ZnAgCd in P-6m2 | HSE06 (remark: without LO-TO splitting) | ω_max(Γ) 159 cm^-1